We ran r2SCAN meta-GGA on orthorhombic SrB$_2$H$_8$ (No. 60) and found that its shear modulus G is 7.5 GPa, its elastic modulus (E) is 20.3 GPa, its Poisson's ratio ν is 0.36, its D$_{calc}$ is 1.75 g/cm3, its B is 23.5 GPa and its A$_U$ is 0.62. When tetragonal AgZrHf (No. 129) is calculated with PET-MAD-S 1.6 (machine-learned potential), the enthalpy of formation is -0.10 eV atom⁻¹. When rhombohedral BaLi$_2$Na$_2$P$_2$ (No. 166) is calculated with PET-OMAD-S (machine-learned potential), the elastic constant C$_{44}$ is 24.29 GPa, the isotropic Poisson ratio (VRH) is 0.200, the polycrystalline P-wave velocity is 4.938 km/s, the transverse sound velocity v$_t$ of the polycrystalline aggregate is 3.023 km/s and the Debye temperature from elastic constants is 354.9 K. When YInSn2 (P4/mmm) is calculated with GGA-PBEsol, the average volume per atom is 24.6 A^3/atom. When tetragonal AgCuHf (No. 107) (at the lattice parameters of HfAuAg) is calculated with r2SCAN meta-GGA, the product of resistivity and electron mean free path in the ab plane is 19.17 10⁻¹⁶ Ω m² and the ρ$_{0λ}$ along c is 41.85 10⁻¹⁶ Ω m². We ran r2SCAN with the gap of HSE06, with independent particles on orthorhombic GaIn$_4$N$_5$ (No. 36) and found that its film k at 193 nm is 1.24 and its index of refraction of the film at 193 nm is 2.25. When rhombohedral Al$_2$CaSb$_2$O$_7$ (No. 148) is calculated with HSE06 hybrid DFT, the net spin moment is 0.00 μB/atom. We ran a search for surface states (r2SCAN) on orthorhombic InMg$_2$CuSe$_4$ (No. 31) and found that its computed total in-gap energy width of surface states is 0.04 eV, its computed band gap narrowing due to occupied surface states is 0.04 eV and its computed intrusion of empty surface bands into the bulk gap is 0.00 eV. When Bi3Zr on amorphous Al2O3 is calculated with r2SCAN with HSE06 band edges (remark: a learned potential made the glass; doubtful), the hole Schottky barrier is 4.198 eV. When substitutional vanadium on the Cd site in monoclinic Cd$_2$SO$_6$H$_2$ (No. 15) is calculated with r2SCAN with HSE06 band edges, the zero-phonon line energy E$_{ZPL}$ for capture of an electron by the defect with charge +2 is 3.33 eV, the Franck–Condon relaxation energy on electron trapping by the +2 charge state is 1.22 eV, the average phonon energy ⟨ħω⟩ for electron trapping at a defect of charge +2 is 101 meV, the classical barrier for electron capture by multiphonon emission at a center of charge +2 is 0.91 eV, the peak photon energy emitted if electron capture by the +2 charge state is radiative is 2.11 eV and the emission FWHM at 300 K for electron capture in charge state +2 is 0.84 eV. When monoclinic Al$_2$Au$_3$Pd$_2$ (No. 12) is calculated with r2SCAN meta-GGA, the density of states at the Fermi level is 0.26 per eV per atom. When NiP2TeO8 (P21/m) is calculated with r2SCAN+U, the energy offset ΔE to the next same-spin valence band is 0.00 eV.